| Formula | Space group | Theory | Result |
|---|---|---|---|
| EuGeLi2S4 | I-42m | DFT (PBEsol) | conventional cell volume 314.2 Å³; number of formula units Z 2 |
| Pt4Ga3Al | R3 | DFT (r2SCAN) | unit cell volume (hexagonal axes) 354.7 Å³; number of formula units Z 3 |
| Cu6MgZn | P4/mmm | DFT (r2SCAN) | unit cell volume 99.53 Å³; number of formula units Z 1 |
| BaTl2As2 | R-3m | DFT (PBEsol) | volume of the conventional unit cell (hexagonal axes) 466.2 Å³; number of formula units Z 3; volume per atom 31.08 Å³ |
| KScTe2 | P63/mmc | MACE-MPA-0 (machine-learned potential) | unit cell volume (8 atoms) 265.8 Å³ |
| Au2MgSiSeTe3 | P1 | DFT (PBEsol) | cell volume 446.9 Å³; number of atoms in the cell 16 |
| AsCd2P3Sn2 | C2 | r²SCAN+rVV10 | unit cell volume 413.8 Å³; number of atoms in the cell 16; volume per atom 25.86 Å³ |
| As2O2S | P1 | r²SCAN+rVV10 | conventional cell volume 624.9 Å³; number of formula units Z 6; volume per atom 20.83 Å³ |
| Bi2O3 | P-3m1 | MACE-MPA-0 (machine-learned potential) | cell volume 78.85 Å³; number of atoms in the cell 5; volume per atom 15.77 Å³ |
| Ag3P11 | Cm | PET-OMat-S (machine-learned potential) | unit cell volume 583.2 Å³; number of atoms in the cell 28 |
| La4Si4Ti3Zr | I-42m | PET-OMAD-S (machine-learned potential) | volume of the unit cell (24 atoms) 543.3 Å³ |
| Al5MgSc4 | P4/mmm | DFT (r2SCAN) | unit cell volume 191.2 Å³; number of formula units Z 1 |